Task: estimate the r²SCAN result for AlCu₄Zn in C2/m (remark: doubtful: it relaxed to a cell whose proportions differ from the given one's by over 8%).
Answer: bulk modulus B0 145 GPa

Q: What does HSE06 give for Br₂ClCs₂INi in Pm?
A: The bulk modulus B0 is 8 GPa.

Q: What does r2SCAN+rVV10 give for SnBrCl in Pnma?
A: The bulk modulus B0 is 18 GPa.

Task: estimate the r²SCAN result for AsBa₂OPZn₂ in Cm.
Answer: bulk modulus B0 58 GPa